Calculated properties

SrSi7P10 (P1) by r²SCAN → number of 3p electrons per silicon atom in filled states 2.5, number of 3p electrons per phosphorus atom in filled states 3.8, normalized first moment of the occupied P 3p projected density of states about the VBM -3.26 eV
Ba2Co2Ge2C (P-1) by r²SCAN → number of 5p electrons per barium atom in filled states 6.0, mean energy of the filled barium 5p states measured from the Fermi level -13.59 eV, number of 3d electrons per cobalt atom in filled states 7.9, mean energy of the filled cobalt 3d states measured from the Fermi level -1.94 eV, number of 4s electrons per germanium atom in filled states 1.6, mean energy of the filled germanium 4s states measured from the Fermi level -8.43 eV
Y6C2OSe3 (C2/m) by r²SCAN → number of 4d electrons per yttrium atom in filled states 1.8, mean energy of the filled yttrium 4d states measured from the Fermi level -3.31 eV, number of 2p electrons per carbon atom in filled states 3.4, mean energy of the filled carbon 2p states measured from the Fermi level -2.27 eV, number of 2p electrons per oxygen atom in filled states 5.0, mean energy of the filled oxygen 2p states measured from the Fermi level -5.72 eV
Sr4Zn3 (R-3m) by r²SCAN → number of 3d electrons per zinc atom in filled states 10, mean energy of the filled zinc 3d states measured from the Fermi level -7.22 eV
C3H12Ag2Br2N6S3 (P2/c) by r2SCAN+rVV10 → number of 1s electrons per hydrogen atom in filled states 0.5, normalized first moment of the occupied H 1s projected density of states about the VBM -8.71 eV, number of 3p electrons per sulfur atom in filled states 4.5, normalized first moment of the occupied S 3p projected density of states about the VBM -2.56 eV, number of 4p electrons per bromine atom in filled states 5.7, normalized first moment of the occupied Br 4p projected density of states about the VBM -1.88 eV
TmFe6Sn6 (P6/mmm) by r²SCAN → number of 5p electrons per tin atom in filled states 2.9, mean energy of the filled tin 5p states measured from the Fermi level -3.86 eV
Zr3InS (Cmcm) by r²SCAN → number of 4d electrons per zirconium atom in filled states 3.1, mean energy of the filled zirconium 4d states measured from the Fermi level -1.99 eV, number of 5s electrons per indium atom in filled states 1.2, mean energy of the filled indium 5s states measured from the Fermi level -5.92 eV, number of 5p electrons per indium atom in filled states 2.5, mean energy of the filled indium 5p states measured from the Fermi level -2.05 eV
InCr5Se8 (Cm) by r²SCAN → number of 5s electrons per indium atom in filled states 1.8, normalized first moment of the occupied In 5s projected density of states about the VBM -3.61 eV, number of 5p electrons per indium atom in filled states 0.9, number of 3d electrons per chromium atom in filled states 4.7, normalized first moment of the occupied Cr 3d projected density of states about the VBM -2.34 eV, number of 4p electrons per selenium atom in filled states 4.6
C8H18N2NiS2 (Pc) by r2SCAN+rVV10 → number of 2p electrons per nitrogen atom in filled states 3.2, normalized first moment of the occupied N 2p projected density of states about the VBM -6.46 eV, number of 1s electrons per hydrogen atom in filled states 0.7, normalized first moment of the occupied H 1s projected density of states about the VBM -6.58 eV, number of 3d electrons per nickel atom in filled states 8.7, normalized first moment of the occupied Ni 3d projected density of states about the VBM -1.17 eV
NaMnBr5 (P-1) by r2SCAN+U+rVV10 → number of 3d electrons per manganese atom in filled states 5.2, normalized first moment of the occupied Mn 3d projected density of states about the VBM -4.06 eV, number of 4p electrons per bromine atom in filled states 5.4, normalized first moment of the occupied Br 4p projected density of states about the VBM -1.89 eV
Ba2LaMoO6 (C2/m) by r2SCAN+U → number of 5p electrons per barium atom in filled states 5.9, normalized first moment of the occupied Ba 5p projected density of states about the VBM -12.36 eV, number of 5d electrons per lanthanum atom in filled states 1.2, normalized first moment of the occupied La 5d projected density of states about the VBM -3.65 eV, number of 4f electrons per lanthanum atom in filled states 0.3, normalized first moment of the occupied La 4f projected density of states about the VBM -2.73 eV
AgSi23 (Pm-3n) by r²SCAN → number of 4d electrons per silver atom in filled states 9.9, mean energy of the filled silver 4d states measured from the Fermi level -4.56 eV, number of 3p electrons per silicon atom in filled states 2.8, mean energy of the filled silicon 3p states measured from the Fermi level -3.90 eV
CaAg3Zn (I4mm) by r²SCAN → number of 4d electrons per silver atom in filled states 9.9, mean energy of the filled silver 4d states measured from the Fermi level -4.96 eV, number of 3d electrons per zinc atom in filled states 10, mean energy of the filled zinc 3d states measured from the Fermi level -7.57 eV
SnGeSe3 (P-31m) by r2SCAN+rVV10 → number of 4p electrons per selenium atom in filled states 4.4, mean energy of the filled selenium 4p states measured from the Fermi level -3.15 eV
Ti5TaCo6 (Cmmm) by r²SCAN → number of 3d electrons per titanium atom in filled states 2.9, mean energy of the filled titanium 3d states measured from the Fermi level -2.31 eV, number of 5d electrons per tantalum atom in filled states 4.2, mean energy of the filled tantalum 5d states measured from the Fermi level -2.81 eV, number of 3d electrons per cobalt atom in filled states 7.8, mean energy of the filled cobalt 3d states measured from the Fermi level -2.68 eV
SrLaPt2P2 (P63/mmc) by r²SCAN → number of 3p electrons per phosphorus atom in filled states 4.0, mean energy of the filled phosphorus 3p states measured from the Fermi level -3.51 eV